DFT results

DFT (r2SCAN) run on La₂CrO₆ [C2/c, No. 15], at a temperature of 300 K finished: cubic force at classical thermal amplitudes (% of harmonic) = 15
DFT (r2SCAN) run on ordered Mg₀.₂₅Cd₀.₇₅Te [I-42m, No. 121] finished: computed smallest direct gap = 1.621 eV
DFT (r2SCAN) run on Al₃NP₂ [Imm2, No. 44] finished: V/N = 16.5 Å3/atom
DFT (r2SCAN) run on Li₁₂PuN₆ [R-3, No. 148] finished: electron band mass = 14.00 mₑ
DFT (r2SCAN) run on Zr₃Mn₂In₃ [P-62m, No. 189] finished: K0 = 92 GPa
r2SCAN+rVV10 with HSE06 band edges run on orpiment (arsenic trisulfide) [P2₁/c, No. 14], As-site vacancy, 4e (0.38, 0.18, 0.01), under optimal growth conditions for forming this defect finished: ΔEf(q = +1) with the Fermi energy at the VBM = 0.03 eV, ΔEf(q = 0) with the Fermi energy at the VBM = 1.10 eV, ΔEf(q = -1) with the Fermi energy at the VBM = 2.46 eV, ΔEf(q = -3) with the Fermi energy at the VBM = 6.81 eV
DFT (r2SCAN) run on CaLaGaGe [Amm2, No. 38] finished: 4p orbital population per Ga atom (occupied states) = 2.5, centroid of the occupied Ga 4p PDOS (EF = 0) = -1.79 eV, 4s orbital population per Ge atom (occupied states) = 1.4, centroid of the occupied Ge 4s PDOS (EF = 0) = -8.33 eV, 4p orbital population per Ge atom (occupied states) = 3.1, centroid of the occupied Ge 4p PDOS (EF = 0) = -2.20 eV
DFT (r2SCAN) run on NaTl2GdF6 [I4/m] finished: E_hull = 58 meV per atom, E_coh = 4.52 eV atom⁻¹, D_calc = 6.70 g/cc, formation energy per atom including spin-orbit coupling = -3.030 eV atom⁻¹
DFT (r2SCAN) run on La2Cr3Si4 [P21/c] finished: partial DOS of La 5d states at EF per eV and La atom = 0.43, partial DOS of La 4f states at EF per eV and La atom = 0.069, partial DOS of Cr 3d states at EF per eV and Cr atom = 0.43, partial DOS of Si 3p states at EF per eV and Si atom = 0.21
DFT (r2SCAN) run on Pd₃Ag [Pm-3m, No. 221], -2.25% (001) biaxial strain, out-of-plane dimension fixed (remark: doubtful) finished: average electron speed at the Fermi level = 3.259 10⁵ m/s
r2SCAN+rVV10 run on Ni2B [Fm-3m], (111) surface, 8.3 Å film finished: near-Fermi-level density of states (DOS, window half-width ≈ 0.2 eV) = 0.366 states/eV per atom
DFT (PBEsol) run on RuPdAs [F-43m], on the lattice of RuPdP finished: near-Fermi-level density of states (DOS, window half-width ≈ 0.2 eV) = 0.366 states/eV per atom, average electron speed at the Fermi level = 7.581 10⁵ m/s
DFT (r2SCAN) run on TiBe [Pm-3m, No. 221] finished: reflectance at 450 nm = 57 %, reflectance at 550 nm = 58 %, reflectance at 633 nm = 55 %, reflectance at 650 nm = 54 %
DFT (r2SCAN) run on Lu₂Nb₂O₇ [Fd-3m, No. 227] finished: logarithmic volume derivative of the magnetic moment = 1.72, bulk modulus under hydrostatic loading = 196 GPa
DFT (r2SCAN) run on Sr3Pt4Si4 [Immm] finished: computed bandgap = 0.00 eV
B3LYP run on Ca2AlTaO6 [P21/c] finished: computed bandgap = 6.15 eV
r2SCAN+D3(BJ) run on TlInCl₆ [C2, No. 5] finished: V/N = 27.2 Å3/atom
DFT (r2SCAN) run on Li₃SrPd [P-1, No. 2] finished: V/N = 23.4 Å3/atom
r2SCAN+rVV10 run on AuAsTe₄ [C2/m, No. 12] finished: 5d orbital population per Au atom (occupied states) = 9.5, centroid of the occupied Au 5d PDOS (EF = 0) = -4.94 eV, 4s orbital population per As atom (occupied states) = 1.9, centroid of the occupied As 4s PDOS (EF = 0) = -10.89 eV, 4p orbital population per As atom (occupied states) = 3.2, centroid of the occupied As 4p PDOS (EF = 0) = -3.96 eV
DFT (r2SCAN) run on CaCuAu [C2/m, No. 12] finished: Bader volume averaged over Ca sites = 13.7 Å^3, Bader volume averaged over Cu sites = 18.5 Å^3, Bader volume averaged over Au sites = 28.2 Å^3
DD-RSH-CAM run on BaMgTe₂ [Cmcm, No. 63] finished: computed bandgap = 2.43 eV
DD-RSH-CAM run on KAcCl₄ [P4/mmm, No. 123], Li incorporated on the K sublattice, 1/4 substitution finished: computed largest spacing between adjacent energy levels near the Fermi level = 7.757 eV, computed energy separation between the highest filled and lowest empty states = 7.757 eV
DFT (r2SCAN) run on Ta₂Ni₄Pt [C2/m, No. 12] finished: K0 = 244 GPa
r2SCAN+rVV10 run on C₆H₂N₃O₇Tl [P2₁/c, No. 14] finished: ΔHf = -0.22 eV atom⁻¹